First-principles data

At the r2SCAN+rVV10 level, a-Hf$_{0.51}$Zr$_{0.29}$Lu$_{0.12}$Si$_{0.08}$O$_{1.203}$N$_{0.491}$ (remark: a learned potential made the glass) shows a Cahill-Pohl minimum thermal conductivity at 300 K of 0.92 W/(m K), a Cahill-Pohl minimum thermal conductivity at high temperature of 1.0 W/(m K), a longitudinal speed of sound of 4.98 km/s and a transverse speed of sound of 2.57 km/s.
According to rev-vdW-DF2, HgB₂C₈N₈ (space group No. 164) (on the lattice of ZnB2C8N8) has a bulk modulus of 29 GPa.
At the r2SCAN with spin–orbit coupling level, holes in Ca4Bi2O (space group I4/mmm) (remark: The undoped crystal's own electrons and holes change the coefficient by 10 μV/K or more up to 10¹⁸ per cm³ at 900 K, and the second set's often at heavier doping and lower temperature too. Those values hang on the gap, and on giving electrons and holes the same relaxation time. r2SCAN usually makes a gap too narrow. HSE06 gives these bands a gap of 0.87 eV) shows a Seebeck coefficient at 900 K (doping 1e+18 per cm³) of 348 μV/K, a Seebeck coefficient at 900 K (doping 1e+19 per cm³) of 339 μV/K and a Seebeck coefficient at 900 K (doping 1e+20 per cm³) of 163 μV/K.
At the DFT (r2SCAN) level, Ni6B5 (space group Pnma) shows a density of 7.56 g/cm³, an energy above competing phases of 10 meV/atom, a cohesive energy of 5.61 eV/atom and a states at Fermi level of 0.46 per eV per atom.
At the DFT (r2SCAN) level, ZrPd3Al2 (space group P4/mmm) shows a mean Bader basin volume (Zr) of 15.3 Å³, a mean Bader basin volume (Pd) of 21.6 Å³ and a mean Bader basin volume (Al) of 6.4 Å³.
At the DFT (r2SCAN) level, La$_2$Y$_3$Ga$_4$ (space group P2$_1$/c, no. 14) shows a field gradient Vzz (La) of 7.18 ×10²¹ V/m², a field gradient's asymmetry (La) of 0.76, a quadrupole coupling size (La) of 35.8 MHz and a highest NQR line (La) of 7.20 MHz.
At the DFT (r2SCAN) level, V$_3$Ag (space group Cmmm, no. 65) shows a colour CIELAB (L*) of 80, a colour CIELAB (a*) of 0.00, a colour CIELAB (b*) of 3 and a colour CIELAB (C*) of 3.
At the HSE06 with spin–orbit coupling level, hole carriers in Ca$_2$TiO$_4$ (space group I4/mmm, no. 139) shows a highest power factor over relaxation time (300 K) of 14 ×10¹⁰ W/(m K² s), a highest power factor over relaxation time (600 K) of 34 ×10¹⁰ W/(m K² s) and a highest power factor over relaxation time (900 K) of 50 ×10¹⁰ W/(m K² s).
According to rev-vdW-DF2, Ti$_3$S$_4$Se$_2$ (space group P3m1, no. 156) (with the lattice vectors of Ge$_3$S$_4$Se$_2$) has a density of states within about 0.2 eV of the Fermi level of 0.229 states/eV per atom.
At the PET-OMAD-S (machine-learned potential) level, LuMo$_5$ (space group P4/mmm, no. 123) (uniaxial strain ∥ [100]: +1%, transverse dimensions constant) shows a lowest optical phonon at the zone centre (negative if imaginary) of 74.02 cm⁻¹.
According to DFT (PBEsol), Si substituting for Al in SrAl2P2 (space group P63/mmc) (1 in 12) (remark: doubtful) has a net spin moment of the cell of 0.250 μB and a largest spin moment on one atom of 0.018 μB.
At the DFT (r2SCAN) level, Zr$_3$RuO (space group Cmcm, no. 63) shows a unscreened plasma energy of free electrons of 3.03 eV, a least unscreened plasma energy over polarisations of 2.77 eV, a lowest plasmon of 9.97 eV, a sunlight absorbed by an opaque piece of 45 %, a daylight through a 10 nm film of 23 % and a width of hyperbolic range of 0.00 eV.